crystal; symmetry; theory; result
ThCoH3; Pm-3m; r²SCAN; unit cell volume (Z = 1) 48.15 Å³
BaSr2Zn3O6; C2; HISS; "volume of the unit cell 373.2 Å³; number of formula units Z 2"
BaFe2O4; R-3m; r²SCAN; unit-cell volume (hexagonal axes, 63 atoms) 1515 Å³
Cu4Cd4MnFe3Sn4O20; Pmm2; r2SCAN+U; unit-cell volume (36 atoms) 460.1 Å³
Ni3Fe; P63/mmc; r²SCAN; unit-cell volume (Z = 2) 86.67 Å³
Mg3PtN; Pm-3m; r²SCAN; "cell volume V 72.30 Å³; number of atoms in the cell 5"
Sc2BiAlO6; R3; GGA-PBE; "unit cell volume (hexagonal axes) 367.1 Å³; number of atoms in the cell 30"
Ca2Bi; P-62m; r2SCAN+rVV10; volume of the conventional unit cell (Z = 3) 292.9 Å³
Ba5NiBi2; Pbam; r²SCAN; "cell volume 661.1 Å³; number of atoms in the cell 16"
CsCl-type ScRh; -; r²SCAN; "conventional cell volume 33.10 Å³; number of formula units Z 1"
BaCuCrTe3; P21/m; GGA-PBEsol; unit cell volume (Z = 2) 324.2 Å³
Ge3TaC; Pm-3m; r²SCAN; "unit-cell volume 76.04 Å³; number of atoms in the cell 5"